Computed values

| compound | space group | functional | unit cell volume [Å³] | number of formula units Z | volume per atom [Å³] |
|---|---|---|---|---|---|
| RhS₄ScSr | P2₁/m | r2SCAN meta-GGA | 313.2 | 2 | 22.37 |